DFT results

Crystal, Symmetry, Functional, me*[010] [m0], Effective mass of electrons at an angle of 9° to the normal of the (100) plane [m0], Electron effective mass along a direction 9° from [001] [m0]
HfY2Na2Se6, C2/m, r2SCAN+rVV10, 0.45, 0.56, 0.94